Computed values

r2SCAN gives CaY2Al (Immm) an yttrium 4d occupation number per atom of 2.2, a normalized first moment of the occupied Y 4d projected density of states about EF of -0.93 eV, an aluminum 3p occupation number per atom of 2.6 and a normalized first moment of the occupied Al 3p projected density of states about EF of -1.49 eV.
r2SCAN predicts that Ni2Ge (P2_1/m) has an interband ε2 at 0.5 eV of 79, an interband ε2 at 0.75 eV of 51, an interband ε2 at 1 eV of 38, an interband ε2 at 1.25 eV of 43, an interband ε2 at 1.5 eV of 33 and an interband ε2 at 2 eV of 19.
r2SCAN predicts that a Si substitutional on Hf complexed with an Y substitutional on Hf in monoclinic HfO2 (P2_1/c) (remark: some electrons of Si_Hf–Y_Hf(-2) may be the host's own; some electrons of Si_Hf–Y_Hf(-3) may be the host's own) has an E(-2/-3) - E_VBM of 4.54 eV.
EAM (force field) predicts that Fe3Pt2Co3 (P-4m2) has a V/N of 11.9 Å³/atom.
r²SCAN+rVV10 predicts that Cs2CuBr5 (I4mm) has a mh (∥ ab) of 2.5 m_e and a hole effective mass along c of 1.5 m_e.
r²SCAN+rVV10 predicts that a Pt (111) coating on BaO (001) has an equilibrium interfacial distance d0 of 2.37 Å.
HSE06 gives BiSnF7 (P2_1/c) a calculated energy gap of 5.48 eV.
r2SCAN gives ZrRhIn2 (I4/mmm) an indium 5p occupation number per atom of 2.1 and a normalized first moment of the occupied In 5p projected density of states about EF of -3.47 eV.
HSE06 gives interstitial H in AgCuAl2S4 (I-42m) an E(+1/-1) - E_VBM of 1.23 eV and an E_CBM - E(+1/-1) of 1.35 eV.
r²SCAN+rVV10 predicts that amorphous 60SnO2–17.6Ga2O3–22.4HfO2 (mol%) (remark: a learned potential made the glass) has a κ_min (Cahill-Pohl, 300 K) of 0.98 W/m·K, a high-temperature limit of the Cahill-Pohl minimum thermal conductivity of 1.1 W/m·K, a compressional wave velocity of 5.22 km s⁻¹ and a shear wave velocity of 2.74 km s⁻¹.
r2SCAN predicts that La7Ir2Te2 (Imm2) has a magnetic moment per atom of 0.04 μB/atom.
r²SCAN+U gives Cr4OF11 (P1) a shear modulus G of 50.9 GPa, a Young's modulus of 114 GPa, a Poisson coefficient of 0.12, a calculated density of 3.93 g/cm3, a bulk modulus −V(∂P/∂V) of 45.2 GPa and an elastic anisotropy index Aᵁ of 2.6.